Calculated properties

When zinc sulfide (P3m1) is calculated with r2SCAN, the energy above the convex hull is 0.0 meV atom⁻¹, the cohesive energy is 3.19 eV atom⁻¹ and the density ρ is 4.13 g cm⁻³. In the lab, ZnS (wurtzite, P63mc) shows a density of 4 g/cm³. In the lab, ZnS (β, F-43m) shows a cohesive energy of 3.17 eV per atom (298 K).
When Ra2La2Mn4O11 (Cmmm) is calculated with r²SCAN+U, the energy above the convex hull is 0.0 meV atom⁻¹, the density ρ is 7.41 g cm⁻³ and the formation energy with SOC is -2.770 eV atom⁻¹.
When Nb2SbO7F (Cmmm) is calculated with r2SCAN, the energy above the convex hull is 0.0 meV atom⁻¹, the cohesive energy is 5.81 eV atom⁻¹, the density ρ is 5.52 g cm⁻³ and the formation energy with SOC is -2.518 eV atom⁻¹.
When SrUI6 (C2/c) is calculated with r²SCAN+rVV10, the energy above the convex hull is 0.0 meV atom⁻¹, the cohesive energy is 3.47 eV atom⁻¹, the density ρ is 4.91 g cm⁻³ and the formation energy with SOC is -1.377 eV atom⁻¹.
We ran r2SCAN on RbK4Np3O12 (Im-3m) and found that its energy above the convex hull is 36 meV atom⁻¹, its cohesive energy is 5.23 eV atom⁻¹, its density ρ is 5.63 g cm⁻³ and its formation energy with SOC is -2.702 eV atom⁻¹.
We ran r2SCAN on Ca2MoO5 (C2) and found that its energy above the convex hull is 71 meV atom⁻¹, its cohesive energy is 5.80 eV atom⁻¹ and its density ρ is 3.54 g cm⁻³.
When Fr5Rb3H8 (R-3m) is calculated with r²SCAN+rVV10, the energy above the convex hull is 10 meV atom⁻¹, the density ρ is 4.71 g cm⁻³ and the formation energy with SOC is -0.239 eV atom⁻¹.
When BiCuGe2S6 (C2/c) is calculated with r2SCAN, the energy above the convex hull is 100 meV atom⁻¹, the cohesive energy is 3.48 eV atom⁻¹, the density ρ is 4.40 g cm⁻³ and the formation energy with SOC is -0.280 eV atom⁻¹.
When CeBi3S6 (P21/m) is calculated with r²SCAN+rVV10, the energy above the convex hull is 5 meV atom⁻¹, the cohesive energy is 3.99 eV atom⁻¹, the density ρ is 6.19 g cm⁻³ and the formation energy with SOC is -0.844 eV atom⁻¹.
When KPaSe2S (P4/mmm) is calculated with r²SCAN+rVV10, the energy above the convex hull is 39 meV atom⁻¹, the cohesive energy is 4.87 eV atom⁻¹, the density ρ is 4.91 g cm⁻³ and the formation energy with SOC is -1.623 eV atom⁻¹.
We ran r2SCAN on Li4MnH6 (Im-3m) and found that its energy above the convex hull is 43 meV atom⁻¹, its cohesive energy is 2.46 eV atom⁻¹ and its density ρ is 1.48 g cm⁻³.
When Ac2NbVO6 (R-3) is calculated with r²SCAN+U, the energy above the convex hull is 33 meV atom⁻¹, the density ρ is 8.52 g cm⁻³ and the formation energy with SOC is -3.243 eV atom⁻¹.
When SrF3 (Cmcm) is calculated with r2SCAN, the energy above the convex hull is 59 meV atom⁻¹, the cohesive energy is 4.24 eV atom⁻¹ and the density ρ is 4.18 g cm⁻³.
We ran r²SCAN+U on KBaMoF6 (P-31c) and found that its energy above the convex hull is 44 meV atom⁻¹ and its density ρ is 4.12 g cm⁻³.
When K2NdPmTe4 (P2/m) is calculated with r²SCAN+rVV10 (remark: 4f levels left out), the energy above the convex hull is 0.0 meV atom⁻¹, the density ρ is 4.97 g cm⁻³ and the formation energy with SOC is -1.661 eV atom⁻¹.
When C7H11N3O3 (P-1) is calculated with r²SCAN+rVV10, the energy above the convex hull is 167 meV atom⁻¹, the cohesive energy is 4.64 eV atom⁻¹ and the density ρ is 1.50 g cm⁻³.
We ran r2SCAN on GeSi3O8 (P3221) and found that its energy above the convex hull is 22 meV atom⁻¹, its cohesive energy is 6.08 eV atom⁻¹ and its density ρ is 3.07 g cm⁻³.
When KCu2MoBr8 (P-1) is calculated with r²SCAN+U+rVV10, the energy above the convex hull is 43 meV atom⁻¹ and the density ρ is 4.22 g cm⁻³.
When Na3Ca2PaS6 (C2/m) is calculated with r2SCAN, the energy above the convex hull is 0.0 meV atom⁻¹, the cohesive energy is 4.60 eV atom⁻¹, the density ρ is 3.43 g cm⁻³ and the formation energy with SOC is -1.977 eV atom⁻¹.
When Cs2InCrF6 (Fm-3m) is calculated with r²SCAN+U, the energy above the convex hull is 25 meV atom⁻¹ and the density ρ is 4.79 g cm⁻³.
We ran r²SCAN+rVV10 on TlMnSbSe3 (P21/m) and found that its energy above the convex hull is 31 meV atom⁻¹, its cohesive energy is 3.32 eV atom⁻¹, its density ρ is 5.98 g cm⁻³ and its formation energy with SOC is -0.510 eV atom⁻¹.
When Ca7CrN6 (Pbcn) is calculated with r2SCAN, the energy above the convex hull is 36 meV atom⁻¹, the cohesive energy is 4.36 eV atom⁻¹ and the density ρ is 3.18 g cm⁻³.
We ran r²SCAN+U on LiBa4Np3O12 (R-3) and found that its energy above the convex hull is 6 meV atom⁻¹ and its density ρ is 7.40 g cm⁻³.
We ran r²SCAN+rVV10 on SnH2F2 (P21) and found that its energy above the convex hull is 22 meV atom⁻¹, its cohesive energy is 3.43 eV atom⁻¹, its density ρ is 3.71 g cm⁻³ and its formation energy with SOC is -1.441 eV atom⁻¹.
We ran r²SCAN+rVV10 on LiAgNpCl6 (P-31c) and found that its energy above the convex hull is 0.0 meV atom⁻¹, its cohesive energy is 3.81 eV atom⁻¹, its density ρ is 4.27 g cm⁻³ and its formation energy with SOC is -1.848 eV atom⁻¹.
When TiSi2O6 (C2/c) is calculated with r2SCAN, the energy above the convex hull is 24 meV atom⁻¹, the cohesive energy is 6.55 eV atom⁻¹ and the density ρ is 3.17 g cm⁻³.
When RbBaSbSe4 (P21/m) is calculated with r²SCAN+rVV10, the energy above the convex hull is 13 meV atom⁻¹, the cohesive energy is 3.55 eV atom⁻¹, the density ρ is 4.54 g cm⁻³ and the formation energy with SOC is -1.171 eV atom⁻¹.
When Sr4SbBr5 (Immm) is calculated with r²SCAN+rVV10, the energy above the convex hull is 31 meV atom⁻¹, the cohesive energy is 3.92 eV atom⁻¹, the density ρ is 4.05 g cm⁻³ and the formation energy with SOC is -2.118 eV atom⁻¹.
We ran r²SCAN+rVV10 on Cs3PmAc2Te6 (C2/m) (remark: 4f levels left out) and found that its energy above the convex hull is 5 meV atom⁻¹, its density ρ is 5.56 g cm⁻³ and its formation energy with SOC is -1.723 eV atom⁻¹.
When Mn3ClF5 (Cmmm) is calculated with r²SCAN+U, the energy above the convex hull is 37 meV atom⁻¹ and the density ρ is 3.79 g cm⁻³.
We ran r²SCAN+rVV10 on KLi2NbSe4 (I-42m) and found that its energy above the convex hull is 47 meV atom⁻¹, its cohesive energy is 3.90 eV atom⁻¹ and its density ρ is 3.61 g cm⁻³.
When Ag2InSbS4 (Pmn21) is calculated with r²SCAN+rVV10, the energy above the convex hull is 71 meV atom⁻¹, the cohesive energy is 3.35 eV atom⁻¹, the density ρ is 5.05 g cm⁻³ and the formation energy with SOC is -0.332 eV atom⁻¹.